First-principles data

1. D88 V5Si3: PBE unit cell volume (Z = 2) 211.9 Å³, volume per atom 13.24 Å³